DFT results

## ZnWN2 (space group P63/mmc), Al on Zn's site, in equilibrium with the phases into which the crystal would decompose
r2SCAN with HSE06 band edges results
remark: further charges may be stable
E_form at the VBM (q = +1): 0.41 eV
E_form at the VBM (q = 0): 1.36 eV

## rhombohedral Na2Ba5Mg3H18 (space group #148)
r²SCAN results
magnetic moment: 0.00 μB per atom

## Sc6Ru3Pd2 (space group Immm)
PBEsol results
E_f: -0.62 eV atom⁻¹

## orthorhombic Sr2Ir5Ge4 (space group #69)
r²SCAN results
electric field gradient (EFG) Vzz at strontium nuclei: 3.98 ×10²¹ V/m²
η of the EFG at Sr: 0.92
Sr NQCC (absolute value): 29.3 MHz
highest Sr NQR frequency: 4.54 MHz
electric field gradient (EFG) Vzz at germanium nuclei: -9.49 ×10²¹ V/m²
η of the EFG at Ge: 0.90

## trigonal Ca2(CN2)F2 (space group #164)
r2SCAN + spin-orbit coupling results
SOC-induced valence-band spin splitting: 0.00 meV
valence-band spin-splitting coefficient α: 0.00 eV Å
SOC-induced conduction-band spin splitting: 0.00 meV
spin-splitting parameter α of the conduction band: 0.00 eV Å

## rhombohedral antimony phosphide (SbP) (space group #160), nanosheet, 1 layer
rVV10 results
electron effective mass m*: 0.26 m₀

## amorphous Ge42Ti27Nb19Hf12 oxide
r2SCAN+rVV10 results
remark: a learned potential made the glass
vibrational specific heat (harmonic, T = 500 K): 0.577 J g⁻¹ K⁻¹
vibrational specific heat (harmonic, T = 600 K): 0.600 J g⁻¹ K⁻¹

## triclinic InSeH (space group #2), on the lattice of AuSeH
r2SCAN+rVV10 results
wavenumber of the lowest-lying optical phonon at the Brillouin zone centre (negative if imaginary): -281.7 cm⁻¹

## rhombohedral Ag2F3 (space group #167)
r²SCAN results
colour parameter L*: 26
a* value: 25
CIELAB b*: 12
chroma in the CIE L*a*b* colour space: 28

## ilmenite-type MgGeO3 (space group R-3), Ru substituting for Ge, 12.5% Ru
r²SCAN results
net spin magnetic moment per cell: 2 μ_B
highest spin moment of any atom: 1.566 μ_B

## vertical ZrSe2/PtTeS heterostructure of monolayers
r2SCAN+rVV10 results
adhesion energy: 14.93 meV/Å²
interlayer distance: 3.255 Å
interfacial dipole shift: -0.103 eV

## NiAs-type AuSn, -0.5% uniaxial strain along [0001]
GAM results
DOS near EF (about ±0.2 eV): 0.381 states/eV per atom
avg. Fermi velocity vF: 10.74 10⁵ m/s
E_strain: 0.156 meV/atom
uniaxial normal stress (compression negative): -0.352 GPa

## monoclinic PdPtGa2 (space group #4)
r²SCAN results
bare Drude plasma energy: 3.71 eV
smallest principal Drude plasma energy ħω_p: 3.51 eV
lowest-energy plasmon: 17.69 eV
solar absorptance of an opaque sample: 45 %
luminous transmittance T_lum for a 10 nm thin film: 18 %
hyperbolic spectral bandwidth Δ(ħω): 0.00 eV

## tetragonal Cu2InBSe4 (space group #82)
r²SCAN results
electron effective mass for density of states calculations: 0.12 m₀
m*_DOS,h: 3.75 m₀
closest approach in energy of the next band to the lowest conduction band in the vicinity of the CBM: 1.15 eV
electron effective mass in the lightest direction: 0.12 m₀
m*e along the heaviest axis: 0.15 m₀
magnitude of the exchange splitting of the conduction band edge: 0.00 eV

## rhombohedral Ag6RhF8 (space group #166)
r²SCAN results
E_f: -1.23 eV atom⁻¹

## tetragonal Au6InGa (space group #123)
r²SCAN results
imaginary dielectric function ε2 (interband only) at 3 eV: 9.0
imaginary dielectric function ε2 (interband only) at 5 eV: 5.5

## cotunnite (lead(II) chloride)
r2SCAN+rVV10 results
mean phonon frequency ⟨ω⟩ for Pb atoms: 58 cm⁻¹
mean phonon frequency ⟨ω⟩ for Cl atoms: 147 cm⁻¹

## FePd8Au2 (space group C2/m)
r²SCAN results
electric field gradient (EFG) Vzz at iron nuclei: 0.98 ×10²¹ V/m²
η of the EFG at Fe: 0.85

## tetragonal Pt5InP (space group #123)
PBEsol results
room-temperature resistivity: 16.0 μΩ·cm

## Ba2SbO5 (space group Pnma)
r²SCAN results
total spin magnetization with SOC: 1.00 μB per formula unit

## triclinic CsHg2PuBr8 (space group #2)
r2SCAN+rVV10 results
Pu-site μ_spin magnitude (incl. SOC): 4.62 μ_B
total spin magnetization with SOC: 4.86 μB per formula unit

## orthorhombic Ba2CaSe3 (space group #70)
HSE06 results
calculated min. direct gap: 2.74 eV
calculated band gap with SOC: 2.60 eV
calculated smallest direct gap including spin–orbit coupling (SOC): 2.60 eV

## trigonal TaNb5S6 (space group #162)
PET-OMat-S (machine-learned potential) results
vt (polycrystal): 3.688 km/s
θD from elastic constants: 487.9 K

## tetragonal CaSc2Rh3 (space group #123)
r²SCAN results
σ_abs/V for a small spherical nanoparticle in water at λ = 400–700 nm: 27 μm²/μm³
σ_abs/V for a small spherical nanoparticle in water at λ = 700–1350 nm: 5.2 μm²/μm³

## monoclinic yttrium(III) sulfide (Y2S3) (space group #11)
r²SCAN results
occupation n_4d per Y atom: 1.7
occupation n_3p per S atom: 4.8
occupied S 3p band center relative to the valence band maximum: -2.17 eV

## Ti6RhIn (space group Pm-3)
r²SCAN results
volume per atom: 16.9 A^3/atom

## orthorhombic EuYPd2 (space group #38)
r²SCAN results
occupation n_4d per Pd atom: 9.3
EF-referenced center of mass of the occupied Pd 4d partial DOS: -3.24 eV

## tetragonal PbTiO3(100)/cubic Cu3NbSe4(100) interface
r2SCAN+rVV10 with HSE06 band edges results
valence band step from Cu3NbSe4 to PbTiO3: -0.289 eV
conduction band step from Cu3NbSe4 to PbTiO3: 0.420 eV

## BaSbSe2F (space group P-1)
r2SCAN+rVV10 results
shear elastic modulus: 14.8 GPa
modulus of elasticity: 37.5 GPa
Poisson coefficient: 0.27
calculated density: 5.35 g/cm³
bulk modulus under hydrostatic loading: 25.5 GPa
universal anisotropy index (5G_V/GR + KV/KR − 6): 1.0

## tetragonal TaPd (space group #123), (110) face, 7.9 Å film
PBEsol results
DOS near EF (about ±0.2 eV): 1.181 states/eV per atom

## tetragonal ZnIn2SnP4 (space group #121)
r²SCAN results
calculated energy band gap: 1.08 eV

## orthorhombic Ba2LuHfHO5 (space group #63)
DD-RSH-CAM with spin-orbit coupling results
calculated energy band gap: 6.10 eV